Simulation summary

When face-centered cubic Al(100) on a trigonal Ti2O(01-11) substrate is calculated with r2SCAN+rVV10, the work of separation is 2.64 J/m², the shortest distance across is 2.33 Å and the contact potential is 0.743 eV.
When cubic TiC(100) on a hexagonal Ti2AlC(0001) substrate is calculated with r2SCAN+rVV10, the work of separation is 4.04 J/m², the shortest distance across is 2.19 Å and the contact potential is -0.22 eV.
When P-6m2 TaN(10-10) on Pm-3n Nb3Pt(110) is calculated with r2SCAN+rVV10, the work of separation is 3.98 J/m², the shortest distance across is 2.01 Å and the contact potential is 1.32 eV.
When P42/mnm TiO2(110) on Ibam Ba2ZnBi2(110) is calculated with r2SCAN+rVV10, the work of separation is 0.865 J/m², the shortest distance across is 2.56 Å and the interface dipole is 2.39 eV.
We ran r2SCAN+rVV10 on orthorhombic CuSe2(010) on a cubic BaF2(111) substrate (remark: this method failed a lab check: work of separation) and found that its work of separation is 0.270 J/m².
We ran r2SCAN+rVV10 on tetragonal FePt(101) on a trigonal Ta2C(0001) substrate and found that its work of separation is 5.11 J/m², its shortest distance across is 2.55 Å and its contact potential is -0.20 eV.
We ran r2SCAN+rVV10 on 3C-Ag(111) on an orthorhombic GeS(100) substrate (remark: this method failed a lab check: work of separation) and found that its work of separation is 0.823 J/m².
We ran r2SCAN+rVV10 on Ir(111) on Y2Si2O7(111) (thortveitite structure) (remark: this method failed a lab check: a work of adhesion's change between two substrates) and found that its work of separation is 1.07 J/m², its work of adhesion (at most twice the metal's surface energy) is 1.07 J/m² and its contact angle is 129 degrees.
We ran r2SCAN+rVV10 on R-3m GaGeTe(0001) on Pnma La2TiO5(001) and found that its work of separation is 0.30 J/m², its shortest distance across is 3.35 Å and its interface dipole is 0.30 eV.
We ran r2SCAN+rVV10 on rhombohedral RbNdSe2(0001) on a cubic InP(111)B substrate and found that its work of separation is 0.763 J/m², its shortest distance across is 2.85 Å and its interface dipole is -3.48 eV.
We ran r2SCAN+rVV10 on hexagonal Cr2AlC(0001) on a TiO2(101) [I4_1/amd] substrate (remark: this method failed a lab check: work of separation) and found that its work of separation is 2.35 J/m².
When Ni(001)/rock salt-type LiCl(001) is calculated with r2SCAN+rVV10 (remark: this method failed a lab check: a work of adhesion's change between two substrates), the work of separation is 0.55 J/m², the work of adhesion (at most twice the metal's surface energy) is 0.55 J/m² and the contact angle is 144 degrees.
We ran r2SCAN+rVV10 on cubic YPt3(111) on a hexagonal Sm(0001) substrate and found that its work of separation is 3.59 J/m², its shortest distance across is 2.76 Å and its contact potential is 0.729 eV.
We ran r2SCAN+rVV10 on Fm-3m Cu(110) on F-43m CdSe(110) (remark: this method failed a lab check: work of separation) and found that its work of separation is 1.45 J/m².
We ran r2SCAN+rVV10 on B1 HoAs(100) on a β-Ta2N(11-2-1) substrate and found that its work of separation is 2.05 J/m², its shortest distance across is 2.42 Å and its contact potential is -0.34 eV.
We ran r2SCAN+rVV10 on Pb(111) on BP(110) (zinc blende structure) (remark: this method failed its lab check) and found that its work of separation is 0.88 J/m², its work of adhesion (at most twice the metal's surface energy) is 0.88 J/m² and its contact angle is 27 degrees.